LiUO2(PO4) (lithium uranyl phosphate) (No. 2); DFT-r2SCAN; 6d orbital population per U atom (occupied states): 1.7; barycentre of the filled part of the U 6d band referenced to the valence band edge E_v: -3.45 eV; 5f orbital population per U atom (occupied states): 2.6; barycentre of the filled part of the U 5f band referenced to the valence band edge E_v: -1.82 eV; 3p orbital population per P atom (occupied states): 1.0; barycentre of the filled part of the P 3p band referenced to the valence band edge E_v: -4.97 eV
AgGeLaTe3 (No. 11); r2SCAN+rVV10; energy above the convex hull: 63 meV per atom; E_coh: 3.95 eV per atom; mass density: 6.63 g/cm³; SOC-corrected formation energy: -0.783 eV per atom
In12Ga6Bi (P-1); DFT-r2SCAN; 4p orbital population per Ga atom (occupied states): 2.0; Ga 4p-band center vs. E_F (occupied states): -3.49 eV; 6s orbital population per Bi atom (occupied states): 1.7; Bi 6s-band center vs. E_F (occupied states): -10.73 eV; 6p orbital population per Bi atom (occupied states): 3.1; Bi 6p-band center vs. E_F (occupied states): -2.66 eV
bixbyite yttrium oxide, O vacancy diffusion, doubly positive; RPA+ on r2SCAN's orbitals (remark: not checked against measurements); single-hop diffusion barrier at the shortest hop distance of 2.92 Å: 1.02 eV
FNa3O9Si3Sn (No. 12); DFT-r2SCAN; C46: 5.6 GPa
Co2InTi2 (No. 71); DFT-r2SCAN; Fermi-level DOS projected onto Ti 3d orbitals (per eV per Ti atom): 0.96; Fermi-level DOS projected onto Co 3d orbitals (per eV per Co atom): 0.42; Fermi-level DOS projected onto In 5s orbitals (per eV per In atom): 0.011; Fermi-level DOS projected onto In 5p orbitals (per eV per In atom): 0.20
CaSc2Cu4Si4 (Immm); DFT-r2SCAN; NN Si–Si separation: 2.32 Å; Cu–Si nearest-neighbor distance: 2.44 Å; Sc–Si nearest-neighbor distance: 2.81 Å; Ca–Si nearest-neighbor distance: 2.91 Å
defect chalcopyrite HgIn2Te4 (I-4); r2SCAN and r2SCAN+rVV10; ordinary refractive index: 3.127; refractive index for light polarized along the c axis: 3.096
MoZn7 (No. 225), electrons; r2SCAN + SOC (remark: The undoped crystal's own electrons and holes change the coefficient by 10 μV/K or more up to 10²¹ per cm³ at 300 K, up to 10²¹ at 600 K and up to 10²¹ at 900 K, and the second set's often at heavier doping and lower temperature too. Those values, of which some even have their sign reversed, hang on the overlap, and on giving electrons and holes the same relaxation time. HSE06 gives these bands no gap); 300 K Seebeck coefficient when doped to 1e+18 carriers per cubic centimeter: 2 μV K⁻¹; 300 K Seebeck coefficient when doped to 1e+19 carriers per cubic centimeter: 2 μV K⁻¹; 300 K Seebeck coefficient when doped to 1e+20 carriers per cubic centimeter: 2 μV K⁻¹; 300 K Seebeck coefficient when doped to 1e+21 carriers per cubic centimeter: 2 μV K⁻¹
wurtzite lanthanum nitride (No. 186); DFT-r2SCAN (remark: signs depend on the cell's orientation); r33: -9.11 pm/V; r13: 7.01 pm/V; r51: 2.74 pm/V
AlAsGa2N2 (No. 6), neutral Al antisite on the Ga site (site 3 of 4), 24-atom cell, from the pure elements; r2SCAN+D4; ΔE_f: -1.1 eV
PrCo12B6 (R-3m); DFT-r2SCAN (remark: 4f levels left out); calculated band gap E_g: 0.0 eV